Ir3Ge7 [Im-3m, no. 229], P in dilute solid solution
functional: r²SCAN
remark: it replaces Ge
heat of solution ΔH_sol at the solubility limit: 1.13 eV
ΔV on adding the solute: -0.9 Å³ per solute atom

V3B2 [P4/mbm, no. 127], dilute Mg incorporated on the vanadium sublattice
functional: r²SCAN
heat of solution ΔH_sol at the solubility limit: 2.19 eV
ΔV on adding the solute: 3.2 Å³ per solute atom